Calculations on rhombohedral PaEuN2 in R-3m with DFT-r2SCAN yield a density of states at the Fermi level with spin-orbit coupling of 0.39 per eV per atom.
Calculations on orthorhombic Pt3Ni2Mn3 in Immm with DFT-r2SCAN yield a density of states at the Fermi level with spin-orbit coupling of 0.37 per eV per atom and an atomization energy per atom with SOC of 4.77 eV/atom.